When neutral V_Cu in orthorhombic Ba4La2Cu6O13 (Fmmm) (site 16m at 0 0.25 0.32, Cu-rich) is calculated with r2SCAN, the formation energy before geometry optimization is 3.16 eV. When neutral V_Hg in hexagonal SrHg3 (P6_3/mmc) (Hg-rich) is calculated with r2SCAN, the formation energy before geometry optimization is 0.70 eV. We ran r2SCAN on neutral V_Ru in cubic Sc6Ru7Ga16 (Fm-3m) (site 4a at 0 0 0, Ru-rich) and found that its formation energy before geometry optimization is 0.86 eV and its Δμ_tot is 0.0 μ_B. When neutral V_Nb in A15 Nb3Te (Nb-rich) is calculated with r2SCAN, the formation energy before geometry optimization is 2.16 eV and the Δμ_tot is 0.0 μ_B.